Calculated properties

crystal, symmetry, system, functional, remark, result
TiWSi2O8, "Pmm2, orthorhombic", "superlattice, 2/2 stacking", HSE06, -, largest spin moment on one atom 0.924 μB
MoN2F4, P-1, at 2 GPa, HSE06, -, largest spin moment on one atom 1.215 μB
Mn2CoAl, "F-43m, cubic", under uniaxial strain of -0.5% in the [001] direction, HSE06, -, "largest spin moment on one atom 3.751 μB; energy relative to the unstrained cell 0.119 meV/atom; uniaxial stress, positive in tension -0.570 GPa"
KCoO2, "P4/nmm, tetragonal", -1% equibiaxial strain in (001), GGA-PBEsol, not the ground state, "largest spin moment on one atom 2.664 μB; energy relative to the unstrained cell 1.628 meV/atom; mean in-plane stress, positive in tension -1.800 GPa"
BaIrAsO6, "P312, trigonal", -, PBEsol+SOC, -, largest spin moment on one atom 0.008 μB
In2Al5As6Sb, "Cm, monoclinic", "Vac_As^× (site 1 of 6), 42-atom supercell", r²SCAN, -, largest spin moment on one atom 0.133 μB
fergusonite YVO4, -, "W_Y, substitution level 1/4", GGA-PBEsol, doubtful: two programs disagree under PBEsol, largest spin moment on one atom 0.968 μB
NiCrF5, C2/c, -, vdW-DF-C09, -, largest spin moment on one atom 2.712 μB
SrMnF6, "R-3m, rhombohedral", "(11-20) slab, slab thickness = 7.1 Å", HSE06, -, largest spin moment on one atom 2.628 μB
Cu2MnSiSe4, "I-42m, tetragonal", +1.6% equibiaxial strain in (001), PBEsol+SOC, -, "largest spin moment on one atom 4.245 μB; largest orbital moment on one atom, in size 0.017 μB"
NbFe2Te3, "P21/m, monoclinic", "two-dimensional structure, 2-layer-thick film", HSEsol, -, largest spin moment on one atom 3.141 μB
Mn5S2Te3, "R3m, rhombohedral", -, HSE06, not the ground state, largest spin moment on one atom 4.663 μB